| Formula | Space group | Method | Result |
|---|---|---|---|
| CuPdCaGe₂ | I4̄m2, #119 | DFT (r2SCAN) | formation energy relative to the convex hull 13 meV/atom; cohesive energy 4.13 eV/atom; Fermi-level density of states 0.43 per eV per atom; bare Sommerfeld coefficient 5.05 mJ/(mol K²); crystallographic density Dx 6.53 g/cc |
| Bi3OSe3 | P63/m | r²SCAN+rVV10 | formation energy relative to the convex hull 122 meV/atom; cohesive energy 3.19 eV/atom; Fermi-level density of states 0.21 per eV per atom; bare Sommerfeld coefficient 3.50 mJ/(mol K²); crystallographic density Dx 7.46 g/cc; formation energy E_f calculated with spin–orbit coupling (SOC) -0.451 eV/atom |
| MnAg₂CsBr₈ | P1̄, #2 | r²SCAN+U+rVV10 | formation energy relative to the convex hull 92 meV/atom; Fermi-level density of states 0.27 per eV per atom; bare Sommerfeld coefficient 7.7 mJ/(mol K²); crystallographic density Dx 4.88 g/cc |
| Al₅Ni₂Y | I4/mmm, #139 | DFT (r2SCAN) | formation energy relative to the convex hull 83 meV/atom; cohesive energy 4.46 eV/atom; Fermi-level density of states 0.35 per eV per atom; bare Sommerfeld coefficient 6.56 mJ/(mol K²); crystallographic density Dx 4.56 g/cc |
| Ir₃Rh₃V₂ | Pmmm, #47 | DFT (r2SCAN) | formation energy relative to the convex hull 8 meV/atom; cohesive energy 6.36 eV/atom; Fermi-level density of states 0.46 per eV per atom; bare Sommerfeld coefficient 8.64 mJ/(mol K²); crystallographic density Dx 15.04 g/cc; formation energy E_f calculated with spin–orbit coupling (SOC) -0.482 eV/atom |
| FePbO₃ | R3̄, #148 | r²SCAN+U | formation energy relative to the convex hull 144 meV/atom; Fermi-level density of states 0.17 per eV per atom; bare Sommerfeld coefficient 2.05 mJ/(mol K²); crystallographic density Dx 7.98 g/cc; formation energy E_f calculated with spin–orbit coupling (SOC) -1.249 eV/atom |
| SnLaOSe₂ | P4/nmm, #129 | r²SCAN+rVV10 | formation energy relative to the convex hull 36 meV/atom; cohesive energy 5.11 eV/atom; Fermi-level density of states 0.16 per eV per atom; bare Sommerfeld coefficient 1.95 mJ/(mol K²); crystallographic density Dx 6.07 g/cc; formation energy E_f calculated with spin–orbit coupling (SOC) -1.921 eV/atom |
| Ga₃V₄ | I4/mmm, #139 | DFT (r2SCAN) | formation energy relative to the convex hull 75 meV/atom; cohesive energy 4.11 eV/atom; Fermi-level density of states 0.76 per eV per atom; bare Sommerfeld coefficient 12.46 mJ/(mol K²); crystallographic density Dx 6.77 g/cc |
| AgEu | Pnma, #62 | DFT (r2SCAN) | formation energy relative to the convex hull 0.0 meV/atom; cohesive energy 2.82 eV/atom; Fermi-level density of states 0.71 per eV per atom; bare Sommerfeld coefficient 3.34 mJ/(mol K²); crystallographic density Dx 7.48 g/cc |
| PtZnSbO₆ | P3̄1c, #163 | DFT (r2SCAN) | formation energy relative to the convex hull 104 meV/atom; cohesive energy 4.07 eV/atom; Fermi-level density of states 0.34 per eV per atom; bare Sommerfeld coefficient 7.20 mJ/(mol K²); crystallographic density Dx 7.81 g/cc; formation energy E_f calculated with spin–orbit coupling (SOC) -1.104 eV/atom |
| Al₆Ag₆Mg | P6/mmm, #191 | DFT (r2SCAN) | formation energy relative to the convex hull 59 meV/atom; cohesive energy 3.13 eV/atom; Fermi-level density of states 0.21 per eV per atom; bare Sommerfeld coefficient 6.4 mJ/(mol K²); crystallographic density Dx 6.19 g/cc |
| ScNi4Cu2 | I4/mmm | DFT (r2SCAN) | formation energy relative to the convex hull 109 meV/atom; cohesive energy 4.47 eV/atom; Fermi-level density of states 0.60 per eV per atom; bare Sommerfeld coefficient 9.87 mJ/(mol K²); crystallographic density Dx 7.92 g/cc |
| Sr2Ag4In5 | Fmmm | DFT (r2SCAN) | formation energy relative to the convex hull 83 meV/atom; cohesive energy 2.74 eV/atom; Fermi-level density of states 0.36 per eV per atom; bare Sommerfeld coefficient 9.2 mJ/(mol K²); crystallographic density Dx 6.99 g/cc |
| NbZr₂Hf₃N₆ | C2/m, #12 | DFT (r2SCAN) | formation energy relative to the convex hull 60 meV/atom; cohesive energy 7.27 eV/atom; Fermi-level density of states 0.28 per eV per atom; bare Sommerfeld coefficient 7.9 mJ/(mol K²); crystallographic density Dx 10.64 g/cc; formation energy E_f calculated with spin–orbit coupling (SOC) -1.794 eV/atom |
| AlGa₄Ag₂ | R3̄m, #166 | DFT (r2SCAN) | formation energy relative to the convex hull 97 meV/atom; cohesive energy 2.88 eV/atom; Fermi-level density of states 0.24 per eV per atom; bare Sommerfeld coefficient 3.92 mJ/(mol K²); crystallographic density Dx 7.17 g/cc |
| GaNi₈Hf₃ | R3m, #160 | DFT (r2SCAN) | formation energy relative to the convex hull 75 meV/atom; cohesive energy 5.39 eV/atom; Fermi-level density of states 0.64 per eV per atom; bare Sommerfeld coefficient 18.1 mJ/(mol K²); crystallographic density Dx 11.4 g/cc; formation energy E_f calculated with spin–orbit coupling (SOC) -0.465 eV/atom |